{"formula": "GaSbAs (As fraction 0.756)", "sg": "F-43m, no. 216", "case": "disordered solid solution", "xc": "HSE06", "bandgap calculated with spin–orbit coupling (SOC) [eV]": 0.96, "calculated bandgap bowing coefficient b [eV]": 1.12}
{"formula": "Na3Ga(HPO4)(PO4)(OH)", "sg": "C2/m, no. 12", "xc": "r²SCAN", "density of states effective mass for electrons [m_0]": 0.50, "effective density of states in the conduction band at room temperature [cm⁻³]": 8.8e+18, "CB1–CB2 separation [eV]": 2.18, "hole mass [m_0]": 38, "m_h* (DOS) [m_0]": 17, "valence-band effective DOS at room temperature [cm⁻³]": 1.7e+21}
{"formula": "Sb3GaN4", "sg": "P3m1", "xc": "WC", "electronic density of states near the Fermi level (within about 0.2 eV) [states/eV per atom]": 0.338}
{"formula": "Zn5SeS4", "sg": "I-4, no. 82", "xc": "HSE06", "calculated minimum direct band gap [eV]": 3.21}
{"formula": "wollastonite (calcium metasilicate)", "sg": "P-1, no. 2", "case": "N substitutional on O (NO), Wyckoff position 2i (0.27, 0.32, 0.28), at the chemical potential limit that most favours the defect", "xc": "r2SCAN with HSE06 band edges", "formation energy in the +1 charge state with the Fermi level at the valence band maximum [eV]": 0.98, "formation energy in the 0 charge state with the Fermi level at the valence band maximum [eV]": 2.19, "formation energy in the -1 charge state with the Fermi level at the valence band maximum [eV]": 5.02}
{"formula": "Au2O(TeO3)2", "sg": "Pba2, no. 32", "xc": "HSE06", "calculated minimum direct band gap [eV]": 2.62, "bandgap calculated with spin–orbit coupling (SOC) [eV]": 2.69, "calculated direct band gap with SOC [eV]": 2.69}
{"formula": "CaLa2YS4", "sg": "P2/m, no. 10", "xc": "r²SCAN", "mean atomic volume [Å³ per atom]": 24}
{"formula": "SiBi4Se7", "sg": "P-3m1", "case": "-3% biaxial strain in the (0001) plane", "xc": "rVV10", "calculated band gap [eV]": 0.3}
{"formula": "Sr2Ni3AuSb4", "sg": "P-4m2, no. 115", "xc": "r²SCAN", "dip position in the reflection spectrum [nm]": 510, "reflectance R(λ_dip) [%]": 36}
{"formula": "CaFeOSe", "sg": "Pnma, no. 62", "xc": "r²SCAN", "E_hull [meV/atom]": 45, "E_coh per atom [eV per atom]": 4.86, "theoretical density [g/cm³]": 4.22}
{"formula": "PbBi2SnO6", "sg": "R3, no. 146", "xc": "PBEsol", "remark": "without LO-TO splitting", "highest-frequency Γ mode without LO–TO splitting [cm-1]": 544}
{"formula": "La2NbO5", "sg": "Pnma, no. 62", "xc": "HSE06", "calculated band gap [eV]": 0.0}
{"formula": "Sr2Pt6GeP", "sg": "Pmmn, no. 59", "xc": "r²SCAN", "Sr 4d PDOS at E_F (states/eV/Sr atom)": 0.18, "Pt 5d PDOS at E_F (states/eV/Pt atom)": 0.37, "Ge 4s PDOS at E_F (states/eV/Ge atom)": 0.041, "Ge 4p PDOS at E_F (states/eV/Ge atom)": 0.47, "P 3p PDOS at E_F (states/eV/P atom)": 0.41}
{"formula": "Li5Tl2", "sg": "R-3m, no. 166", "xc": "PBEsol with spin–orbit coupling", "rms Fermi velocity √⟨v_F²⟩ [×10⁶ m/s]": 0.74, "ω_log [meV]": 9.7, "λ-weighted rms phonon frequency √⟨ω²⟩ [meV]": 20, "product λ⟨ω²⟩ of electron-phonon coupling strength and mean-square phonon energy [meV²]": 220, "λ-weighted median phonon energy [meV]": 5.9, "energy of the highest-frequency phonon mode [meV]": 46}
{"formula": "C10H16N2O4", "sg": "P21/c, no. 14", "xc": "r2SCAN+rVV10", "electron effective mass [m_0]": 2.20}
{"formula": "Rb2Co3Se4", "sg": "Fmmm, no. 69", "xc": "r2SCAN+rVV10", "ΔE_f [eV per atom]": -0.6}
{"formula": "KBiO2", "sg": "C2/c, no. 15", "case": "electrons as charge carriers", "xc": "HSE06 with spin–orbit coupling", "maximum power factor divided by relaxation time at room temperature [×10¹⁰ W/(m K² s)]": 3.8, "maximum power factor divided by relaxation time at 600 K [×10¹⁰ W/(m K² s)]": 10, "maximum power factor divided by relaxation time at 900 K [×10¹⁰ W/(m K² s)]": 18}
{"formula": "EuHgPb (10-10) surface", "sg": "P63mc, no. 186", "case": "4.3 Å thick", "xc": "PBEsol", "maximum local spin moment [μB]": 6.990}
{"formula": "NiCu5Ga2", "sg": "P4/mmm, no. 123", "xc": "r²SCAN", "real part of the relative permittivity at 633 nm": -13, "optical dielectric constant (imaginary part, 633 nm)": 12}
{"formula": "Ca9Mn2N8", "sg": "Cm", "xc": "r²SCAN", "E_hull [meV/atom]": 84, "E_coh per atom [eV per atom]": 4.29, "theoretical density [g/cm³]": 3.01}
{"formula": "Y2AuPd", "sg": "Fm-3m", "xc": "WC", "electronic density of states near the Fermi level (within about 0.2 eV) [states/eV per atom]": 0.712, "Fermi-surface average of v_F [10⁵ m/s]": 5.396}
{"formula": "PrAu3Al7", "sg": "R-3c, no. 167", "xc": "r²SCAN", "G-modulus [GPa]": 71.3, "elastic modulus [GPa]": 176, "lateral contraction ratio ν": 0.23, "theoretical density [g/cm³]": 7.59, "K [GPa]": 109, "universal elastic anisotropy (A_U)": 0.23}
{"formula": "MgCdTe2", "sg": "P3m1, no. 156", "xc": "r2SCAN+rVV10 shifted to the HSE06 gap", "calculated absorption onset energy minus bandgap [eV]": 0.04, "threshold energy for direct absorption of 10 per micrometer [eV]": 3.28, "direct absorption coefficient at 589 nm [per μm]": 0.00, "ideal solar conversion efficiency of a 0.5 micron thick PV cell without phonon-assisted absorption [%]": 16.5}
{"formula": "Hf3NbCN2", "sg": "Imm2, no. 44", "xc": "r²SCAN", "lattice constant a [Å]": 4.445, "b-axis length [Å]": 4.559, "c [Å]": 9.121}